Computed values

Q: What does r2SCAN+rVV10 with HSE06 band edges give for the ZnAl2O4 (001)–Ni (111) interface?
A: The n-SBH is 2.44 eV.

Task: estimate the HSE06 hybrid DFT result for a substitutional In impurity in fcc copper (on 1 of 27 sublattice sites) (remark: doubtful: it includes the strain energy of another functional's geometry).
Answer: substitution energy 0.03 eV

Task: estimate the HSE06+BSE result for fcc argon.
Answer: Eb (lowest direct exciton) 2.516 eV, energy of the lowest optically active exciton 7.663 eV and refractive index at λ = 589 nm from the Bethe–Salpeter equation 1.390
When it is measured, the exciton binding energy is 2.36 eV (fcc, Wannier series Rydberg, fitted for n >= 2) and the refractive index is 1.29 (solid, at 488 nm, 60 K).

Q: What does r2SCAN+U give for the (001) Rh2O3(II)-type ferric oxide surface (space group Pbcn, no. 60)?
A: The surface energy σ is 1.48 J m⁻².
Measurements on Fe2O3 (R-3c) find a mean surface energy of 1.357 J/m².